Computed values

| Compound | Symmetry | Theory | Result |
|---|---|---|---|
| Ba2CdMg3Sb4 | #21 | DFT-PBEsol | unit-cell volume (20 atoms) 593.2 Å³ |
| BrHgMgSb | #160 | DFT (LDA) | unit-cell volume (hexagonal axes, Z = 3) 388.9 Å³ |
| Ag3GeTe4 | #31 | DFT-r2SCAN | unit cell volume 495.8 Å³; number of formula units Z 2; volume per atom 30.99 Å³ |
| Nb2S3Se5W2 | #6 | PBE+D3(BJ) | volume of the conventional unit cell 234.2 Å³; number of formula units Z 1 |
| TiVO4 | I-4m2 | PET-OMat-S (machine-learned potential) | unit cell volume (12 atoms) 139.2 Å³ |
| FeS6V3 | #148 | DFT-r2SCAN | volume of the unit cell (hexagonal axes, Z = 3) 517.5 Å³ |
| B4Co5Sc2 | #55 | DFT-r2SCAN | unit-cell volume (22 atoms) 218.7 Å³ |
| Ga2TeS | C2/m | SCAN+rVV10 | unit cell volume 428.1 Å³; number of formula units Z 4; volume per atom 26.76 Å³ |
| B2C2LiNa | #187 | DFT-PBEsol | cell volume V 203.5 Å³; number of formula units Z 4 |
| Mn2NiBi2 | P63mc | DFT-r2SCAN | volume of the unit cell 211.0 Å³; number of formula units Z 2 |
| Cl2Se2Ta | #12 | r2SCAN+rVV10 | cell volume (20 atoms) 464.4 Å³; volume per atom 23.22 Å³ |
| Dy2MnO6Tc | #14 | r2SCAN+U | conventional cell volume 237.6 Å³; number of formula units Z 2; volume per atom 11.88 Å³ |
| TiVAlN | P-3m1 | DFT-r2SCAN | cell volume V 98.16 Å³; number of atoms in the cell 8; volume per atom 12.27 Å³ |
| CuTi | #156 | MACE-MPA-0 (machine-learned potential) | volume of the unit cell (Z = 5) 146.4 Å³ |
| AgCdH6Ir | #216 | DFT-HSE06 | unit cell volume 334.7 Å³; number of atoms in the cell 36 |
| Co3CuTa2 | #166 | EAM (force field) | unit cell volume (hexagonal axes, 18 atoms) 235.7 Å³; volume per atom 13.09 Å³ |
| LaLi3Te6Y2 | #12 | r2SCAN+rVV10 | cell volume (Z = 2) 705.8 Å³; volume per atom 29.41 Å³ |
| GeSi9 | R3m | DFT-HSE06 | volume of the unit cell (hexagonal axes) 610.8 Å³; number of formula units Z 3 |
| CuIrSr2 | #160 | DFT-r2SCAN | cell volume (hexagonal axes, Z = 3) 373.3 Å³ |
| Cs4MnNi3F12 | R-3m | DFT-r2SCAN | unit cell volume (hexagonal axes) 967.9 Å³; number of atoms in the cell 60 |
| AlNa3O3 | #12 | DFT-r2SCAN | conventional cell volume (28 atoms) 360.6 Å³ |
| ordered Si0.5Ge0.5O2 | #4 | DFT-r2SCAN | conventional cell volume (12 atoms) 184.8 Å³; volume per atom 15.40 Å³ |
| Be6O8Si | #36 | DFT-r2SCAN | cell volume V 457.8 Å³; number of atoms in the cell 60 |
| LuMnO3 (lutetium manganite) | #185 | HSE06+D3 | unit cell volume 351.6 Å³; number of formula units Z 6 |